DFT results

[r2SCAN+rVV10] RhSeI [P21/m]: E_above_hull = 27 meV per atom, atomization energy per atom = 3.75 eV atom⁻¹, mass per unit volume = 6.66 g/cm3, ΔH_f (incl. SOC) = -0.410 eV atom⁻¹